Simulation summary

PtCoFe [Imm2, no. 44] | r²SCAN | total magnetic moment per formula unit 5.23 μB
MgB₂ [I4₁/amd, no. 141] | r²SCAN | total spin moment 0.00 μB per formula unit
FeMnSrP₂ [I4̄m2, no. 119] | r²SCAN | net magnetic moment 0.99 μB per formula unit
PuCe₂N₄ [Pbam, no. 55] | r²SCAN | total spin moment 4.00 μB/formula unit
BiSbO2F2 [Pnma] | r2SCAN+rVV10 | magnetic moment 0.00 μB per formula unit
TaSiAs [P4/nmm, no. 129] | r2SCAN+rVV10 | total magnetic moment 0.00 μB/formula unit
Al₃Hf₂ [Fdd2, no. 43] | r²SCAN | total magnetic moment 0.00 μB per formula unit
SnVO₄ [Cmmm, no. 65] | HSE06 | net moment 1.00 μB/formula unit
Al₂GaAgO₅ [P3m1, no. 156] | HSE06 | magnetic moment 0.00 μB per formula unit
CrLiCl₂F [Pmmm, no. 47] | r2SCAN+U | magnetic moment per formula unit 0.00 μB
Al₈In₃NdSb₁₂ [P1, no. 1] | HSEsol (remark: 4f moments left out) | magnetic moment per formula unit 0.00 μB
Li₃BN₂ [C2/m, no. 12] | r2SCAN+rVV10 | total magnetic moment 0.00 μB/formula unit
CrTiN₂ [P4/mmm, no. 123] | PBE (remark: other calculations of this phase find no net moment) | total spin moment 2.44 μB per formula unit
In₃CuMn₂ [P4/mmm, no. 123] | SOGGA (remark: another spin order may be lower) | magnetic moment 6.00 μB/formula unit
Al₃Zr₃C₅ [P6̄m2, no. 187] | r²SCAN | net moment m per formula unit 0.00 μB
AlRe [P4/nmm, no. 129] | r²SCAN | total spin moment per formula unit 0.00 μB